{"formula": "InRbS2", "sg": "C2/c, #15", "case": "at the r2SCAN+rVV10 geometry", "xc": "G0W0 and the Bethe-Salpeter equation, for the lowest exciton, which may be dark or indirect", "computed optical bandgap (Eg^opt) [eV]": 3.65}